DFT results

Q: What does r2SCAN+rVV10 give for monoclinic SrTcBr6 [C2/m, no. 12]?
A: The effective mass of electrons is 6.10 m_e.

Task: estimate the PBEsol result for BaSrHfS4 [Cmcm] (remark: doubtful).
Answer: effective mass of electrons 0.23 m_e

Task: estimate the r2SCAN+U+rVV10 result for Tl2VBr2Cl4 [C2/m].
Answer: effective mass of electrons 4.50 m_e

Task: estimate the mBEEF result for orthorhombic Cd2Be2S3Se [Amm2, no. 38].
Answer: effective mass of electrons 0.26 m_e

Task: estimate the r2SCAN+rVV10 result for monoclinic Cs5H3At2 [C2/m, no. 12].
Answer: effective mass of electrons 0.72 m_e

Task: estimate the HSE06 result for monoclinic MgIn2Se2Te2 [C2, no. 5] (biaxially strained by -3.6% in the (001) plane).
Answer: effective mass of electrons 0.18 m_e

Task: estimate the r2SCAN result for orthorhombic LiPr4CuO8 [Cmmm, no. 65].
Answer: effective mass of electrons 3.10 m_e

Task: estimate the r2SCAN+U+rVV10 result for monoclinic KCoRhCl6 [C2, no. 5].
Answer: effective mass of electrons 7.20 m_e

Task: estimate the r2SCAN+rVV10 result for orthorhombic Bi2Te3 [Fmm2, no. 42].
Answer: effective mass of electrons 0.14 m_e
Experiment gives Bi2Te3 (tetradymite, R-3m) an electron mass of 0.58 m_e (density-of-states).

Q: What does r2SCAN+rVV10 give for rhombohedral LiHgSCl [R3m, no. 160]?
A: The effective mass of electrons is 0.12 m_e.

Task: estimate the r2SCAN result for stannite Cu2CoSnSe4.
Answer: effective mass of electrons 0.80 m_e

Q: What does r2SCAN+rVV10 give for cubic Ga4SbAs3 [P-43m, no. 215]?
A: The effective mass of electrons is 0.05 m_e.

Q: What does PBEsol give for tetragonal BaAl2S4 [I422, no. 97] (remark: doubtful)?
A: The effective mass of electrons is 0.62 m_e.

Q: What does rVV10 give for a two-dimensional crystal of orthorhombic CuGeO3 (1-layer slab) (remark: not the ground state; doubtful: the gap is so narrow that the bands may be inverted)?
A: The effective mass of electrons is 3.18 m_e.

Q: What does r2SCAN+rVV10 give for monoclinic SnP2O6 [P2_1/c, no. 14]?
A: The effective mass of electrons is 1.70 m_e.

Q: What does PBEsol give for cubic N2H8AtCl [F-43m, no. 216]?
A: The effective mass of electrons is 0.29 m_e.

Task: estimate the r2SCAN result for monoclinic Be2Si3CN4 [P2_1, no. 4].
Answer: effective mass of electrons 0.53 m_e

Q: What does PBEsol give for monoclinic Bi2InTe2Se2Cl [Cm, no. 8]?
A: The effective mass of electrons is 0.20 m_e.

Task: estimate the r2SCAN+rVV10 result for C14H12AgN3O5 [P-1].
Answer: effective mass of electrons 12.00 m_e

Task: estimate the LDA result for rhombohedral MgIn2SiO6 [R-3, no. 148].
Answer: effective mass of electrons 0.31 m_e

Task: estimate the r2SCAN+rVV10 result for K2HgSiS4 [C2].
Answer: effective mass of electrons 0.87 m_e

Task: estimate the HSE06+D3(BJ) result for monoclinic C4H6 [C2/m, no. 12] (biaxially strained by -1.5% in the (001) plane).
Answer: effective mass of electrons 0.65 m_e

Q: What does r2SCAN+U give for monoclinic V2OF5 [C2, no. 5]?
A: The effective mass of electrons is 16.00 m_e.

Q: What does PBEsol give for hexagonal Ba2TlPCl2 [P-6m2, no. 187] (biaxially strained by +1.5% in the (0001) plane)?
A: The effective mass of electrons is 0.35 m_e.